Calculations on ordered AgIn0.5Al0.5O2 (P-3m1) with DFT (r2SCAN) yield a lattice thermal conductivity in its best direction at 300 K by the Boltzmann equation in r2SCAN of 18.01 W/(m K) and a share of the lattice thermal conductivity in r2SCAN at 300 K that is left in grains of 50 nm of 53 %.